Computed values

Crystal  Space group  Theory  Remark  Result
hexagonal USi2  -  HSE06 hybrid DFT  -  total magnetic moment per atom 0.9 Bohr magnetons per atom
BaGa2O4  Cmc21  r2SCAN meta-GGA  -  C44 40.2 GPa; C55 32.5 GPa; C66 33.9 GPa
Cs2LiIrBr6  P-3m1  r2SCAN+rVV10  -  in-plane (ab) electron effective mass 0.89 m_e; m_e*[001] 14 m_e
Ag5Sn  C2/m  r2SCAN meta-GGA  -  bulk elastic modulus 94 GPa
Rb2Al(IO3)6  R-3  r2SCAN meta-GGA  -  principal component of the electric field gradient at the rubidium site 2.21 ×10²¹ V/m²; asymmetry parameter of the electric field gradient at Rb 0.00; Rb quadrupolar coupling constant C_Q (absolute value) 7.14 MHz; maximum rubidium nuclear quadrupole resonance (NQR) frequency 3.57 MHz; principal component of the electric field gradient at the aluminum site -0.08 ×10²¹ V/m²; asymmetry parameter of the electric field gradient at Al 0.00
Fe5NiPt2  Pbam  r2SCAN meta-GGA  -  average volume per atom 13 Å³ per atom
LaY2Ni  P4/mmm  r2SCAN meta-GGA  -  Drude plasma frequency 4.03 eV; rms Fermi velocity ⟨v_F²⟩^(1/2) 3.84 ×10⁵ m/s; ρλ 12.3 ×10⁻¹⁶ Ω m²; ħω_p,min 3.31 eV; maximum Drude plasma frequency 4.35 eV; ρ_0λ along the best axis 10.8 ×10⁻¹⁶ Ω m²
ordered In0.5Al0.5Pb  P4/mmm  r2SCAN meta-GGA  without LO-TO splitting  top zone-centre optical mode 179 1/cm